Computed values

[r²SCAN] In3GaAl2P6 in C222: conventional cell volume (Z = 2) = 549.6 Å³, volume per atom = 22.90 Å³
[r2SCAN+rVV10] CaCuBi in F-43m: unit cell volume (Z = 4) = 288.1 Å³, volume per atom = 24.01 Å³
[r2SCAN+rVV10] RbBa2LaTe4 in P21/m: cell volume = 669.8 Å³, number of formula units Z = 2
[r2SCAN-L] NaICl6 in R-3: unit cell volume (hexagonal axes, Z = 3) = 647.6 Å³
[PBEsol0] manganese gallium selenide (MnGa2Se4) in I-42m: volume of the conventional unit cell (14 atoms) = 339.3 Å³, volume per atom = 24.24 Å³
[r2SCAN+rVV10] Hf3Ni3Ga in Cmcm: volume of the unit cell (Z = 4) = 437.4 Å³
[PET-MAD-S 1.6 (machine-learned potential)] YPdGa in P-62m: volume of the conventional unit cell = 176.3 Å³, number of formula units Z = 3
[MACE-MPA-0 (machine-learned potential)] tungsten(VI) oxide (WO3) in Cmcm: unit cell volume = 231.6 Å³, number of atoms in the cell = 16
[rVV10] BiSb3S2Te4 in R3m: unit cell volume (hexagonal axes, Z = 3) = 935.7 Å³, volume per atom = 31.19 Å³
[PET-OMat-S (machine-learned potential)] Nb3V3RhGa in R3: volume of the conventional unit cell (hexagonal axes) = 374.5 Å³, number of formula units Z = 3, volume per atom = 15.60 Å³
[HSE03+SOC] Hf4Ni3Zn in P4/mmm: volume of the unit cell = 131.6 Å³, number of formula units Z = 1
[SG4] CsInS2 in I-4m2: volume of the conventional unit cell = 228.6 Å³, number of atoms in the cell = 8
[rev-vdW-DF2] WMoSe4 in P-6m2: unit cell volume = 123.3 Å³, number of formula units Z = 1
[GGA-PBEsol] copper aluminum sulfide (CuAlS2) in P63/mmc: unit cell volume = 145.9 Å³, number of atoms in the cell = 8, volume per atom = 18.24 Å³
[r²SCAN] Y2Ag2TeS3 in Cm: unit cell volume = 379.1 Å³, number of formula units Z = 2
[r²SCAN] Sc4MnRu3 in I4/mmm: volume of the conventional unit cell = 269.9 Å³, number of atoms in the cell = 16